DFT results

r2SCAN predicts that LaPt4In [Cmmm] has a DOS at the Fermi level (SOC included) of 0.31 per eV per atom. r2SCAN predicts that Ni3Ir [Imm2] has a DOS at the Fermi level (SOC included) of 1.34 per eV per atom and an atomisation energy per atom including spin-orbit effects of 4.99 eV per atom. r2SCAN predicts that Mn₂Np [Fd3̄m] has a DOS at the Fermi level (SOC included) of 1.07 per eV per atom. r2SCAN gives F₈Pu₃ [Pm3̄m] a DOS at the Fermi level (SOC included) of 0.78 per eV per atom. r2SCAN gives Zr5Sn [Cmmm] a DOS at the Fermi level (SOC included) of 0.86 per eV per atom. r2SCAN predicts that B₂IrTa₂ [P4/mbm] has a DOS at the Fermi level (SOC included) of 0.56 per eV per atom and an atomisation energy per atom including spin-orbit effects of 7.53 eV per atom. r2SCAN gives Al₄AuNiY₂ [Amm2] a DOS at the Fermi level (SOC included) of 0.22 per eV per atom. r2SCAN predicts that SrCu6Sb2 [P4/mmm] has a DOS at the Fermi level (SOC included) of 0.32 per eV per atom. r2SCAN gives MnRhTe [F4̄3m] a DOS at the Fermi level (SOC included) of 0.44 per eV per atom. r2SCAN+rVV10 predicts that Rb3SnBiSb2 [Cm] has a DOS at the Fermi level (SOC included) of 0.03 per eV per atom. r2SCAN predicts that Pt₃Sn₄Y₂Zn [P4̄m2] has a DOS at the Fermi level (SOC included) of 0.38 per eV per atom. r2SCAN gives Sr3Pt7Sn2 [R-3m] a DOS at the Fermi level (SOC included) of 0.35 per eV per atom.